{"compound": "BaCaSn", "space_group": "Pnma", "system": "119Sn Mössbauer resonance", "method": "r2SCAN", "Sn isomer shift δ (vs. CaSnO3 or SnO2) [mm/s]": 1.80, "quadrupolar splitting for Sn [mm/s]": -0.24, "principal EFG component Vzz at the Sn site [×10²¹ V/m²]": 2.80, "ηQ(Sn)": 0.33}
{"compound": "HfNbC2", "space_group": "R-3m", "method": "PBEsol", "net spin moment [Bohr magnetons per atom]": 0.00}
{"compound": "TmAgP2Se6", "space_group": "P-31c", "method": "r2SCAN+rVV10", "mean atomic volume [A^3/atom]": 25.1}
{"compound": "Ga2Sc2AlN5", "space_group": "R3m", "system": "at 12 gigapascals", "method": "PBEsol", "remark": "without LO-TO splitting", "highest-frequency Γ mode without LO–TO splitting [cm-1]": 750}
{"compound": "LaAuS2", "space_group": "Pmma", "system": "(001) slab, 17.3 Å thick film", "method": "r2SCAN", "calculated Eg [eV]": 0.71}
{"compound": "RaSr2Mn2Si4O14", "space_group": "C2", "method": "r2SCAN+U", "principal EFG component Vzz at the Ra site [×10²¹ V/m²]": 21.8, "ηQ(Ra)": 0.67, "principal EFG component Vzz at the Sr site [×10²¹ V/m²]": -6.27, "ηQ(Sr)": 0.40, "Sr NQCC (absolute value) [MHz]": 46.3, "highest Sr NQR frequency [MHz]": 7.61}
{"compound": "Ti2NiAs", "space_group": "P2_1/m", "system": "(010) slab, 3.6 Å thick film", "method": "SG4", "electron work function [eV]": 3.84}
{"compound": "Hf3Cr2Ga6", "space_group": "Pmmn", "method": "r2SCAN", "largest atomic magnetic moment [μB]": 2.97, "net magnetization [T]": 0.00, "unsigned degree of spin polarisation at EF [%]": 0.00, "ferromagnetic stabilization energy relative to the lowest competing magnetic order [meV per magnetic atom]": -241}
{"compound": "TiPt3", "system": "(100) film, about 8 Å thick, with Ni for the outermost Pt", "method": "PBEsol", "mean density of states in a window of roughly ±0.2 eV centred on EF [states/eV per atom]": 1.093}
{"compound": "amorphous As2Se3", "system": "electrons trapped by the film itself", "method": "HSE06", "remark": "this method missed its lab check; a learned potential made the glass; only 3 of 6 sites gave a value", "standard deviation of the site distribution of vertical levels for the -1 to 0 transition, referenced to the valence band top [eV]": 0.12}
{"compound": "BaTiV2O8", "space_group": "P-3m1", "method": "PET-OMat-S (machine-learned potential)", "lowest zone-center optical phonon frequency (negative if imaginary) [cm-1]": 29.19}
{"compound": "LiPN2", "space_group": "I-42d", "method": "r2SCANh", "calculated smallest direct band-gap energy Eg,dir [eV]": 6.01, "ρ [g/cm^3]": 2.97, "E_hull (compound itself excluded from the hull) [meV per atom]": -215}
{"compound": "Ag2CoF5", "space_group": "Pbam", "method": "r2SCAN+U+rVV10", "density of states at the Fermi level [per eV per atom]": 0.58}
{"compound": "Sr2Pd4AuAs3", "space_group": "P-4m2", "method": "r2SCAN", "principal EFG component Vzz at the Sr site [×10²¹ V/m²]": 0.37, "ηQ(Sr)": 0.55, "Sr NQCC (absolute value) [MHz]": 2.76, "highest Sr NQR frequency [MHz]": 0.448}
{"compound": "1T-TiTe2", "space_group": "P-3m1", "system": "on the lattice of TaTe2", "method": "HSE06+D3(BJ)", "mean density of states in a window of roughly ±0.2 eV centred on EF [states/eV per atom]": 0.325, "⟨vF⟩ [10⁵ m/s]": 5.895}
{"compound": "Ag4S3O3", "space_group": "P1", "method": "M11", "calculated direct band gap [eV]": 5.319}
{"compound": "BaCu2GeS4", "space_group": "P3_121", "system": "hydrogen interstitial (H_i), in the growth environment that most promotes this defect", "method": "r2SCAN with HSE06 band edges", "remark": "further charges may be stable", "formation energy ΔEf with the Fermi level at the center of the bandgap [eV]": 1.70}
{"compound": "Nb2P4O15", "space_group": "P2_1", "system": "(001) slab, top layer O, then 2 O, from the bulk band edges", "method": "HSE06", "surface electron affinity [eV]": 4.50}
{"compound": "Y5ZrN6", "space_group": "C2/m", "method": "r2SCAN", "occupation n_4d per Y atom": 1.5, "centroid of the occupied Y 4d PDOS (EF = 0) [eV]": -3.60, "occupation n_4d per Zr atom": 2.1, "centroid of the occupied Zr 4d PDOS (EF = 0) [eV]": -3.93, "occupation n_2p per N atom": 4.2, "centroid of the occupied N 2p PDOS (EF = 0) [eV]": -3.58}
{"compound": "Ga2Se3S2", "space_group": "Cm", "method": "r2SCAN+D3(BJ)", "remark": "doubtful", "CBM effective mass [m₀]": 0.29}
{"compound": "TaVFe2", "space_group": "P4/mmm", "method": "r2SCAN", "occupation n_5d per Ta atom": 4.1, "centroid of the occupied Ta 5d PDOS (EF = 0) [eV]": -2.61, "occupation n_3d per V atom": 3.9, "centroid of the occupied V 3d PDOS (EF = 0) [eV]": -2.31, "occupation n_3d per Fe atom": 6.8, "centroid of the occupied Fe 3d PDOS (EF = 0) [eV]": -2.53}
{"compound": "YAg2Zn10", "space_group": "Fmmm", "method": "r2SCAN", "Y 4d projected DOS at the Fermi level (states/eV per Y atom)": 1.33, "Ag 4d projected DOS at the Fermi level (states/eV per Ag atom)": 0.060, "Zn 3d projected DOS at the Fermi level (states/eV per Zn atom)": 0.008}
{"compound": "NaInGeTe4", "space_group": "I-4", "method": "r2SCAN+rVV10", "calculated smallest direct band-gap energy Eg,dir [eV]": 1.47, "calculated energy gap including spin-orbit interaction [eV]": 0.92}
{"compound": "Sr2Co(SO3)3", "space_group": "P-1", "method": "r2SCAN+U", "net spin moment [Bohr magnetons per atom]": 0.00}
{"compound": "Nb2O2IBr3", "space_group": "P1", "system": "+1% [010] uniaxial strain", "method": "HISS", "calculated direct band gap [eV]": 2.362}
{"compound": "CaAg4Ga2", "space_group": "P4_2/mnm", "method": "r2SCAN", "ε2^inter(0.5 eV)": 68, "ε2^inter(0.75 eV)": 66, "ε2^inter(1 eV)": 46, "ε2^inter(1.25 eV)": 27, "ε2^inter(1.5 eV)": 21, "ε2^inter(2 eV)": 12}
{"compound": "Zr3O", "space_group": "P6322", "method": "r2SCAN", "ρ × λ (worst axis) [×10⁻¹⁶ Ω m²]": 36.9}
{"compound": "NbFe2B2", "space_group": "I4/mmm", "method": "r2SCAN with spin–orbit coupling", "orbital magnetic moment of niobium with spins along c [μB]": 0.001, "orbital magnetic moment of iron with spins along c [μB]": 0.034}
{"compound": "La3Co4Ga2", "space_group": "C2/m", "method": "r2SCAN", "elastic modulus c11 [GPa]": 92.2, "elastic modulus c12 [GPa]": 41.3, "elastic modulus c13 [GPa]": 67.5, "elastic modulus c22 [GPa]": 123, "elastic modulus c23 [GPa]": 68.0, "elastic modulus c33 [GPa]": 122}
{"compound": "C2H10Ga2Ge4N2O12", "space_group": "P-1", "method": "HSE06", "calculated Eg [eV]": 5.67}
{"compound": "La5Ni2Sb", "space_group": "I4/mcm", "method": "r2SCAN", "mean atomic volume [A^3/atom]": 28.4}
{"compound": "La3Rh2Pt2Ge4", "space_group": "Immm", "method": "r2SCAN", "mean atomic volume [A^3/atom]": 20.8}